Simulation summary

r2SCAN gives CaMg<sub>2</sub>Pd<sub>2</sub> in I4/mmm a closest Pd–Pd contact distance of 2.62 Å, a closest Mg–Pd contact distance of 2.67 Å and a closest Ca–Pd contact distance of 3.24 Å.
r2SCAN gives ScTiMo<sub>2</sub>C<sub>3</sub> in Cm a closest Mo–C contact distance of 2.05 Å, a closest Ti–C contact distance of 2.09 Å and a closest Sc–C contact distance of 2.19 Å.
r2SCAN predicts that TaNb<sub>2</sub>Zn in P4/mmm has a closest Nb–Zn contact distance of 2.80 Å and a closest Ta–Nb contact distance of 2.83 Å.
r2SCAN+rVV10 gives Sb<sub>2</sub>PoSe<sub>2</sub> in R3m a closest Sb–Se contact distance of 2.83 Å and a closest Sb–Po contact distance of 3.03 Å.